Simulation summary

formula & symmetry & theory & result \\
\hline
AlTeF & Pbca & r²SCAN+rVV10 & unit cell volume (Z = 8) 572.9 Å³ \\
CsPdPtSe$_3$ (cesium palladium platinum selenide) & C2/m, no. 12 & r²SCAN+rVV10 & unit cell volume (24 atoms) 664.8 Å³ \\
zinc blende aluminum nitride & - & DFT-LDA & unit cell volume 81.34 Å³; number of atoms in the cell 8 \\
Ga$_3$InP$_3$As & P1, no. 1 & GGA-PBEsol & unit cell volume 175.8 Å³; number of formula units Z 1 \\
ordered CaSe$_{0.5}$Te$_{0.5}$ & R-3m, no. 166 & MS1 & unit cell volume (hexagonal axes) 359.4 Å³; number of atoms in the cell 12 \\
Sr-Ca-Au-Ag compound SrCaAuAg & Amm2, no. 38 & r²SCAN+SOC & unit cell volume (8 atoms) 224.4 Å³ \\
Ga3NPAs & Imm2 & r²SCAN & unit cell volume 211.9 Å³; number of atoms in the cell 12 \\
PbTiO3 & Imma & HSE & unit cell volume 241.4 Å³; number of formula units Z 4 \\